Computed values

compound	space group	theory	result
Cu<sub>3</sub>O<sub>12</sub>V<sub>4</sub>Y	C2/m	r²SCAN+U	average Bader volume of Y 11.6 Å³; average Bader volume of Cu 9.6 Å³; average Bader volume of V 6.8 Å³; average Bader volume of O 10.6 Å³
In<sub>2</sub>PdPt<sub>9</sub>	P4/mmm	r²SCAN	average Bader volume of Pd 13.7 Å³; average Bader volume of Pt 16.8 Å³; average Bader volume of In 12.6 Å³
As<sub>2</sub>CaK<sub>2</sub>Zn	Ibam	r²SCAN+rVV10	average Bader volume of K 24.0 Å³; average Bader volume of Ca 15.1 Å³; average Bader volume of Zn 16.8 Å³; average Bader volume of As 44.1 Å³
BrFr<sub>2</sub>N<sub>2</sub>	C2/m	r²SCAN+rVV10	average Bader volume of Fr 39.3 Å³; average Bader volume of N 17.2 Å³; average Bader volume of Br 40.3 Å³
La<sub>4</sub>SiTe<sub>3</sub>	I4/mmm	r²SCAN+rVV10	average Bader volume of La 24.6 Å³; average Bader volume of Si 39.8 Å³; average Bader volume of Te 42.0 Å³
CsHgTe<sub>2</sub>	Cccm	r²SCAN+rVV10	average Bader volume of Cs 40.5 Å³; average Bader volume of Hg 27.4 Å³; average Bader volume of Te 48.1 Å³
(NH<sub>4</sub>)<sub>2</sub>FeCl<sub>5</sub>·H<sub>2</sub>O	Pnma	r²SCAN+U+rVV10	average Bader volume of N 14.5 Å³; average Bader volume of H 2.7 Å³; average Bader volume of Fe 8.9 Å³; average Bader volume of O 16.7 Å³; average Bader volume of Cl 29.1 Å³
SbZn<sub>2</sub>Zr<sub>5</sub>	I4/mcm	r²SCAN	average Bader volume of Zr 18.6 Å³; average Bader volume of Zn 21.8 Å³; average Bader volume of Sb 31.5 Å³
GaRhTaO6	P42nm	r²SCAN	average Bader volume of Ga 6.9 Å³; average Bader volume of Rh 10.8 Å³; average Bader volume of Ta 9.0 Å³; average Bader volume of O 11.7 Å³
AuI<sub>6</sub>Li	P-1	r²SCAN+rVV10	average Bader volume of Li 4.2 Å³; average Bader volume of Au 22.8 Å³; average Bader volume of I 44.5 Å³
Cu<sub>2</sub>FePd<sub>3</sub>	P4/mmm	r²SCAN	average Bader volume of Fe 10.4 Å³; average Bader volume of Pd 16.0 Å³; average Bader volume of Cu 11.1 Å³
GeMn<sub>3</sub>O<sub>6</sub>	R3	r²SCAN+U	average Bader volume of Mn 8.8 Å³; average Bader volume of Ge 6.2 Å³; average Bader volume of O 11.9 Å³
La<sub>2</sub>PdRh<sub>4</sub>Sb<sub>3</sub>	P-4m2	r²SCAN	average Bader volume of La 21.7 Å³; average Bader volume of Rh 20.5 Å³; average Bader volume of Pd 18.8 Å³; average Bader volume of Sb 21.8 Å³
Pt<sub>2</sub>Sc<sub>3</sub>	R-3	r²SCAN	average Bader volume of Sc 11.9 Å³; average Bader volume of Pt 32.6 Å³
As<sub>2</sub>Pt<sub>3</sub>	Ibam	r²SCAN	average Bader volume of Pt 18.1 Å³; average Bader volume of As 15.1 Å³
scheelite-type NH4ReO4	I41/a	r²SCAN+rVV10	average Bader volume of N 15.6 Å³; average Bader volume of H 2.5 Å³; average Bader volume of Re 11.0 Å³; average Bader volume of O 17.5 Å³
PdRh<sub>4</sub>Sc<sub>5</sub>	P4/mmm	r²SCAN	average Bader volume of Sc 10.2 Å³; average Bader volume of Rh 23.3 Å³; average Bader volume of Pd 23.6 Å³
B<sub>2</sub>EuO<sub>6</sub>Zr	R-3	r²SCAN	average Bader volume of Eu 18.6 Å³; average Bader volume of Zr 10.1 Å³; average Bader volume of B 1.6 Å³; average Bader volume of O 15.0 Å³
AlPtRhTi	I-4m2	r²SCAN	average Bader volume of Ti 9.1 Å³; average Bader volume of Rh 19.4 Å³; average Bader volume of Pt 22.9 Å³; average Bader volume of Al 6.4 Å³
BaCuInS<sub>3</sub>	Cmcm	r²SCAN	average Bader volume of Ba 25.7 Å³; average Bader volume of Cu 12.9 Å³; average Bader volume of In 15.1 Å³; average Bader volume of S 26.5 Å³
AgAuBr<sub>3</sub>	P-1	r²SCAN+rVV10	average Bader volume of Ag 19.5 Å³; average Bader volume of Au 22.3 Å³; average Bader volume of Br 31.3 Å³
K2SrCu(NO2)6	Fmmm	r²SCAN+U	average Bader volume of K 20.9 Å³; average Bader volume of Sr 15.8 Å³; average Bader volume of Cu 9.8 Å³; average Bader volume of N 8.2 Å³; average Bader volume of O 14.9 Å³
InPd<sub>4</sub>SnSr<sub>2</sub>	P-3m1	r²SCAN	average Bader volume of Sr 20.4 Å³; average Bader volume of Pd 24.9 Å³; average Bader volume of In 24.2 Å³; average Bader volume of Sn 26.6 Å³
quadruple perovskite DyCu3Fe4O12	Im-3	r²SCAN+U	average Bader volume of Dy 12.8 Å³; average Bader volume of Cu 9.1 Å³; average Bader volume of Fe 7.2 Å³; average Bader volume of O 10.9 Å³